{"compound": "Ca₂Mg₅Au₃", "space_group": "Cmc2₁, no. 36", "method": "r2SCAN", "number of 5d electrons per gold atom in filled states": 9.8, "mean energy of the filled gold 5d states measured from the Fermi level [eV]": -5.07}
{"compound": "Mg₆PtIn₃", "space_group": "Pnnm, no. 58", "method": "r2SCAN", "number of 5d electrons per platinum atom in filled states": 9.5, "mean energy of the filled platinum 5d states measured from the Fermi level [eV]": -3.43, "number of 5s electrons per indium atom in filled states": 1.5, "mean energy of the filled indium 5s states measured from the Fermi level [eV]": -5.47, "number of 5p electrons per indium atom in filled states": 3.0, "mean energy of the filled indium 5p states measured from the Fermi level [eV]": -2.71}